* ThP2S6 [P42/m], at 600 K: r2SCAN+rVV10 median free path (heat carriers) 29 nm, median speed (heat carriers) 1.9 km/s, median lifetime (heat carriers) 13 ps
* SiNF [Pmn21], at 300 K: r2SCAN+rVV10 median free path (heat carriers) 22 nm, median speed (heat carriers) 5.3 km/s, median lifetime (heat carriers) 4.5 ps
* Na4PbGe2S6 [C2], at 300 K: DFT-r2SCAN median free path (heat carriers) 15 nm, median speed (heat carriers) 2.0 km/s, median lifetime (heat carriers) 6.8 ps
* bismuth chromium tungsten oxide BiCrWO6 [P42nm], at 300 K: r2SCAN+U median free path (heat carriers) 11 nm, median speed (heat carriers) 2.3 km/s, median lifetime (heat carriers) 4.7 ps
* CdCu2GeSe3S [Cm], at 300 K: DFT-r2SCAN median free path (heat carriers) 160 nm, median speed (heat carriers) 2.2 km/s, median lifetime (heat carriers) 66 ps
* cadmium beryllium sulfide Cd3BeS4 [P-43m], at 600 K: DFT-r2SCAN median free path (heat carriers) 50 nm, median speed (heat carriers) 2.1 km/s, median lifetime (heat carriers) 16 ps
* layered antiperovskite Li7O2Br3, at 300 K: DFT-r2SCAN median free path (heat carriers) 8.4 nm, median speed (heat carriers) 2.7 km/s, median lifetime (heat carriers) 3.3 ps
* LaSrON [R3m], at 600 K: DFT-r2SCAN median free path (heat carriers) 6.9 nm, median speed (heat carriers) 2.8 km/s, median lifetime (heat carriers) 2.5 ps